Q: What does r2SCAN give for Sc3SbSe2 (space group P-3m1, #164)?
A: The volume is 22.0 Å³ per atom.

Task: estimate the PBEsol result for Y3RhPd2Ga3 (space group P-62m, #189).
Answer: formation energy -0.90 eV per atom

Q: What does r2SCAN give for SrAu6Bi2 (space group Immm, #71)?
A: The reflectance (450 nm) is 58 %, the reflectance (550 nm) is 58 %, the reflectance (633 nm) is 56 % and the reflectance (650 nm) is 57 %.

Task: estimate the r2SCAN result for YMg2SnN (space group P4/mmm, #123).
Answer: resistivity times mean free path along worst axis 998 ×10⁻¹⁶ Ω m²

Q: What does PBEsol give for MnB2GeO6 (space group R-3) (spins alternating (0001) planes)?
A: The computed band gap is 2.22 eV.

Task: estimate the r2SCAN result for CaCrO3 (space group Pnma, #62).
Answer: volume 10.4 Å³ per atom

Task: estimate the r2SCAN result for the (010) surface of PuPt (space group Cmcm) (ending in Pu over Pt).
Answer: moment within spheres of topmost atoms (Pu) 5.08 μB

Task: estimate the r²SCAN+rVV10 result for C26H20Eu2N4O18 (space group P-1, #2).
Answer: electron density of states mass 12 m_e, effective density of conduction states at 300 K 1e+21 per cm³, distance to the next conduction band of its spin 0.03 eV, distance to the conduction bottom of the other spin 2.67 eV, hole mass 34 m_e and hole density of states mass 12 m_e

Task: estimate the r2SCAN result for CaY2Pd (space group Cmcm).
Answer: mean Bader charge (Ca) 1.21 e, mean Bader charge (Y) 0.70 e and mean Bader charge (Pd) -2.60 e

Q: What does MACE-MPA-0 (machine-learned potential) give for the point defect V_Ta⁰ in KTO (space group Cmmm, #65) (supercell size: 40 atoms, reference: pure elements)?
A: The formation energy is 13.45 eV.

Task: estimate the r2SCAN result for ScNbGaC (space group P-6m2, #187).
Answer: quadrupole coupling size (Nb) 22.5 MHz, highest NQR line (Nb) 3.75 MHz and field gradient Vzz (C) -0.01 ×10²¹ V/m²

Task: estimate the PBEsol result for Mo6InSi (space group P4/mmm, #123).
Answer: bulk modulus 236 GPa